Mo5Ge3 (I4/mcm) was studied in DFT (r2SCAN) (remark: metallic, and in good metals electrons carry most of the heat), where its bulk over shear modulus equals 2.19, its longitudinal sound speed equals 6.22 km/s, its transverse sound speed equals 3.31 km/s, its mean sound speed equals 3.70 km/s, its Debye temperature equals 447 K and its minimum lattice thermal conductivity equals 1.2 W/(m K). CoPtTeO6 (P42nm) was studied in r2SCAN+U, where its bulk over shear modulus equals 2.40, its longitudinal sound speed equals 6.39 km/s, its transverse sound speed equals 3.31 km/s, its mean sound speed equals 3.70 km/s, its Debye temperature equals 496 K and its minimum lattice thermal conductivity equals 1.5 W/(m K).